{"compound": "As2Se2S", "space_group": "R3m", "method": "HSE06", "high-frequency dielectric constant ε_∞": 22.2, "n": 4.71, "birefringence": 1.839, "sub-gap reflectivity R": 0.422, "electronic polarisability [Å³ per formula unit]": 23.2, "experiment": "As2Se2S (amorphous): refractive index = 2.7 (at 1550 nm)"}
{"compound": "1T'-TaTe2", "space_group": "C2/m", "system": "(20-1) surface, ending in Te over Te and Te", "method": "r2SCAN+rVV10", "work of cleavage [meV Å⁻²]": 27.1, "isotropic surface stress f (tensile positive) [N/m]": 0.5}